When hexagonal CoPtSSe in P$\bar{6}$m2, #187 is calculated with MACE-MPA-0 (machine-learned potential) (remark: not the ground state), the unit cell volume is 254.6 Å³ and the number of formula units Z is 4.

We ran PBEsol on orthorhombic NbCoMo$_4$ in Cmm2, #35 and found that its unit cell volume is 177.2 Å³ and its number of atoms in the cell is 12.

We ran r2SCAN+D3(BJ)+SOC on rhombohedral Mg$_4$SSe$_3$ in R3m, #160 and found that its volume of the unit cell (hexagonal axes) is 598.7 Å³ and its number of formula units Z is 3.

When fluorite CdF$_2$ is calculated with optB88-vdW, the volume of the unit cell is 162.8 Å³, the number of atoms in the cell is 12 and the volume per atom is 13.57 Å³.

When tetragonal LaNi$_2$Si$_2$ in I4/mmm, #139 is calculated with MACE-MPA-0 (machine-learned potential), the cell volume is 165.1 Å³, the number of formula units Z is 2 and the volume per atom is 16.51 Å³.

When ZrCrAs in Pnma is calculated with MACE-MPA-0 (machine-learned potential), the unit cell volume (Z = 4) is 194.2 Å³.

We ran r2SCAN on Zr2Si3S in Cmcm and found that its unit cell volume (24 atoms) is 407.0 Å³ and its volume per atom is 16.96 Å³.

When CsCl-type LaSb in Pm-3m is calculated with PBEsol, the cell volume (Z = 1) is 59.34 Å³.

We ran r2SCAN on triclinic Zn$_3$HgW$_2$O$_8$ in P1, #1 and found that its conventional cell volume (14 atoms) is 195.5 Å³.

When tetragonal Au$_8$SiGeO$_8$ in P$\bar{4}$, #81 is calculated with r2SCAN, the volume of the conventional unit cell (18 atoms) is 275.4 Å³ and the volume per atom is 15.30 Å³.

We ran r2SCAN on CaGd4Bi4O13 in C2/m and found that its cell volume (Z = 4) is 1634 Å³.

When monoclinic La$_8$InGa$_2$ in C2/m, #12 is calculated with r2SCAN, the volume of the unit cell (Z = 2) is 715.7 Å³.